First-principles data

orthorhombic LiAgTe in Pnma, temperature: 600 by self-consistent phonons (a learned potential corrected by r²SCAN, on DFT's structure as the potential relaxed it when warm) -> dynamical stabilization temperature (SCPH, r2SCAN-corrected potential) 0.0 K
hexagonal potassium antimonide, temperature: 600 by self-consistent phonons (a learned potential corrected by r²SCAN+rVV10, on DFT's structure as the potential relaxed it when warm) -> dynamical stabilization temperature (SCPH, r2SCAN-corrected potential) 0.0 K, σ^A (600 K, SCPH, r2SCAN-corrected MLIP, no zero-point motion) 0.43
orthorhombic Rb<sub>2</sub>AuSb in Cmcm, temperature: 300 by self-consistent phonons (a learned potential corrected by r²SCAN+rVV10, on DFT's structure as the potential relaxed it when warm) -> dynamical stabilization temperature (SCPH, r2SCAN-corrected potential) 0.0 K